Computed values

Within r2SCAN meta-GGA, LaYAgAu [F4̄3m] is found to have a ratio of absorption cross-section to particle volume for a small sphere suspended in water at wavelengths of 400 to 700 nm of 29 μm²/μm³ and a ratio of absorption cross-section to particle volume for a small sphere suspended in water at wavelengths of 700 to 1350 nm of 7.5 μm²/μm³.
Within r2SCAN meta-GGA, La₂AgP₂O [C2/m] is found to have a 11 component of the elastic stiffness tensor in Voigt notation of 113 GPa, a 12 component of the elastic stiffness tensor in Voigt notation of 59.2 GPa, a 13 component of the elastic stiffness tensor in Voigt notation of 38.9 GPa, a 22 component of the elastic stiffness tensor in Voigt notation of 177 GPa, a 23 component of the elastic stiffness tensor in Voigt notation of 63.8 GPa and a 33 component of the elastic stiffness tensor in Voigt notation of 169 GPa.
Within r2SCAN+SOC, holes in TaPtAl [F4̄3m] (remark: The undoped crystal's own electrons and holes change the coefficient by 10 μV/K or more up to 10¹⁸ per cm³ at 600 K and up to 10¹⁹ at 900 K, and the second set's often at heavier doping and lower temperature too. Those values hang on the gap, and on giving electrons and holes the same relaxation time. HSE06 gives these bands a gap of 1.12 eV) is found to have a S at carrier concentration 1e+18 cm⁻³ and T = 900 K of 65 uV/K, a S at carrier concentration 1e+19 cm⁻³ and T = 900 K of 457 uV/K, a S at carrier concentration 1e+20 cm⁻³ and T = 900 K of 312 uV/K and a S at carrier concentration 1e+21 cm⁻³ and T = 900 K of 136 uV/K.
Within r2SCAN meta-GGA, In₃Te₂ [R3̄m] is found to have a square root of the Fermi-surface average of v_F² of 8.41 10⁵ m/s, a ħω_p,a of 4.73 eV, a plasma frequency along the b axis of 4.73 eV and an ωp,c of 3.47 eV.
Ca₂Cd₃O₅ [C2/m] was studied in r2SCAN shifted to the HSE06 gap, where its theoretical absorption edge offset above Eg equals 0.92 eV, its direct-transition absorption onset at α = 10 × 10⁴ cm⁻¹ equals 3.70 eV, its coefficient of direct absorption for 589 nm light equals 0.00 per μm and its ideal solar cell efficiency for a 0.5 μm thick absorber with direct absorption only equals 2.1 %.
Within r2SCAN meta-GGA, Ca3PtO6 [R-3] is found to have a centroid of the phonon DOS of 325 cm-1, a Debye temperature from the mean phonon frequency of 624 K, a largest gap in the phonon spectrum of 34 cm-1, a vibrational energy at 0 K of 60.5 meV/atom and a constant-volume specific heat (Cv, 298 K) of 0.485 kJ/(kg K).
largely disordered Au3Al on amorphous ZrO2 with 4.5 O/nm² between them was studied in r2SCAN meta-GGA (remark: a learned potential made the glass; this method failed its lab check), where its EWF equals 4.841 eV.
GaAl₃PAs₃ [Cm] ((010) biaxial strain, ε∥ = -1.5%, ε⊥ = 0) was studied in DFT (PBEsol), where its theoretical lowest direct bandgap equals 1.589 eV.
MgCdSb4 [F222] was studied in r2SCAN+rVV10, where its mean atomic volume equals 31 Å3/atom.
Within HSE12, an Au-on-Al substitution (Au_Al) (12-fold site) in epsilon-Fe₅Al₈ (site fraction 1/16) is found to have a DOS near EF (about ±0.4 eV) of 0.230 states/eV per atom, a spin polarization ratio near the Fermi energy of 9.05 % and a maximum spin magnetic moment on a single atom of 2.834 μB.
A dilute As impurity in epsilon-Ag₃Sn [Pmmn] was studied in r2SCAN meta-GGA (remark: it replaces Sn), where its heat of solution ΔH_sol at the solubility limit equals 0.46 eV and its misfit volume ΔV equals -4.0 Å³ per solute atom.
Within r2SCAN meta-GGA, Ba₂MgAg₂ [C2/m] is found to have a 44 component of the elastic stiffness tensor in Voigt notation of 13.7 GPa, a 55 component of the elastic stiffness tensor in Voigt notation of 10.9 GPa, a 66 component of the elastic stiffness tensor in Voigt notation of 15.1 GPa, a 15 component of the elastic stiffness tensor in Voigt notation of -1.4 GPa, a 25 component of the elastic stiffness tensor in Voigt notation of 0.5 GPa and a 35 component of the elastic stiffness tensor in Voigt notation of -3.6 GPa.
Within r2SCAN+rVV10, HfI₃ [P6₃/mcm] is found to have a wavelength of the dip in reflectivity of 690 nm and a reflectance R(λ_dip) of 12 %.
Within r2SCAN meta-GGA, BaP₃ [C2/m] is found to have a u_rms(Ba) along a at 298 K of 0.094 Å, a r.m.s. amplitude of vibration of barium parallel to the b axis at 298 K of 0.116 Å, an rms displacement of Ba along c at 298 K of 0.109 Å, a u_rms(P) along a at 298 K of 0.100 Å, a r.m.s. amplitude of vibration of phosphorus parallel to the b axis at 298 K of 0.096 Å and an rms displacement of P along c at 298 K of 0.109 Å.
C₆H₆ClCuNO₃ [P1̄] was studied in r2SCAN+rVV10, where its electron density-of-states effective mass equals 12 m_0, its conduction-band effective DOS at 300 K equals 1.1e+21 per cm³, its gap to the next-higher conduction band in the same spin channel equals 0.09 eV, its valence-band hole effective mass equals 4.0 m_0, its density of states effective mass of holes equals 7.2 m_0 and its valence band effective density of states Nv at 300 K equals 4.9e+20 per cm³.
ZnGaAlSe₄ [I4̄] was studied in r2SCAN meta-GGA, where its max. phonon frequency equals 382 cm-1, its highest LO phonon frequency at Γ equals 382 cm-1, its centroid of the phonon DOS equals 178 cm-1, its Debye temperature from the mean phonon frequency equals 341 K, its largest gap in the phonon spectrum equals 54 cm-1 and its vibrational energy at 0 K equals 33.1 meV/atom.
Within r2SCAN+rVV10, LiAuI₆ [P1̄] is found to have a heat of formation of -0.3 eV per atom.
YCoP [P63/mmc] was studied in r2SCAN meta-GGA, where its average Bader volume of Y equals 14.7 Å3, its average Bader volume of Co equals 15.7 Å3 and its average Bader volume of P equals 20.2 Å3.
BaF₂(110) covered by Pt(111) was studied in r2SCAN+rVV10 with HSE06 band edges, where its φBn equals 5.13 eV.
Within r2SCAN meta-GGA, Mn₃B₄ [Immm] (temperature: 600 K) is found to have a frequency ω at which the normalized cumulative κL of 100 nm grains reaches 50% of 151 cm-1 and a frequency ω at which the normalized cumulative κL of 100 nm grains reaches 90% of 247 cm-1.
SrCa₂Mg₂Ga₂ [R3̄m] was studied in r2SCAN meta-GGA, where its L* equals 79, its a* (CIELAB colour) equals -1, its b* (CIELAB color) equals 2 and its CIELAB chroma C* equals 2.
BaCaCu₂Si₂ [P3̄m1] was studied in r2SCAN meta-GGA, where its shortest Cu–Si bond length equals 2.37 Å, its shortest Ca–Cu bond length equals 3.14 Å and its shortest Ba–Si bond length equals 3.45 Å.
Within the study of adsorption in HSE06 (starting from r2SCAN's structures), the Zr₃Si(1 1 0) surface [P4₂/n] is found to have a ΔE_H* (HSE06) of -1.18 eV, a ΔE_N* (HSE06) of -3.01 eV and a difference in adsorption energies (H minus N) at the HSE06 level of 1.83 eV.
Rb₃Y₂PuO₆ [C2/m] was studied in r2SCAN meta-GGA, where its theoretical min. direct gap equals 0.97 eV and its theoretical fundamental gap including spin–orbit effects equals 0.66 eV.
Within r2SCAN meta-GGA, the MnFeAs(1 1 0) surface [F4̄3m] (slab thickness = 9.6 Å) (remark: doubtful) is found to have a workfunction of 4.1 eV.
Within r2SCAN shifted to the HSE06 gap, Lu2TiO5 [Pnma] is found to have a refractive index at 589 nm for light polarized along a of 2.04, a refractive index nb at 589 nm of 2.02 and a real part of the refractive index for E ∥ c at 589 nm of 2.05.
CaMg₂In₅ [I4/mmm] was studied in r2SCAN meta-GGA, where its K0 equals 44 GPa.
Mg3PdAg [Cmcm] was studied in r2SCAN meta-GGA, where its 11 component of the elastic stiffness tensor in Voigt notation equals 132 GPa, its 12 component of the elastic stiffness tensor in Voigt notation equals 60.2 GPa, its 13 component of the elastic stiffness tensor in Voigt notation equals 26.4 GPa, its 22 component of the elastic stiffness tensor in Voigt notation equals 65.2 GPa, its 23 component of the elastic stiffness tensor in Voigt notation equals 60.4 GPa and its 33 component of the elastic stiffness tensor in Voigt notation equals 132 GPa.
La6SbPSe4 [C2/m] was studied in PET-OMat-S (machine-learned potential), where its mean atomic volume equals 29 Å3/atom.
Ga₂GeTe₄ [I4̄2m] was studied in HSE06 hybrid DFT, where its theoretical min. direct gap equals 1.22 eV, its theoretical fundamental gap including spin–orbit effects equals 0.20 eV and its theoretical smallest direct gap including spin–orbit coupling (SOC) equals 1.05 eV.
Within r2SCAN+U, Sc₂VMoO₆ [R3] is found to have a vibrational free energy at 50 K of 68 meV/atom, a vibrational free energy at 100 K of 67 meV/atom, a vibrational free energy at 200 K of 61 meV/atom, a vibrational free energy at 298 K of 47 meV/atom, a vibrational free energy at 600 K of -30 meV/atom and a vibrational free energy at 1000 K of -188 meV/atom.
BiCd₂O₂(PO₄) [Cmc2₁] was studied in r2SCAN meta-GGA, where its principal EFG component Vzz at the P site equals 0.85 ×10²¹ V/m² and its P quadrupolar asymmetry parameter ηQ equals 0.61.